Calculated properties

formula; symmetry; functional; mean distance from the Ge site to its 4 nearest neighbours [Å]
monoclinic ZnInGaGeN₄; Pm, #6; DFT (r2SCAN); 1.897